Calculated properties

According to GW (G0W0 from r2SCAN), CrON (C2/m) has a QP weight at the VBM of 0.72 and a CBM quasiparticle weight Z of 0.67.
At the GW (G0W0 from r2SCAN) level, Ca2Cu3O5 (Cmmm) shows a QP weight at the VBM of 0.68 and a CBM quasiparticle weight Z of 0.66.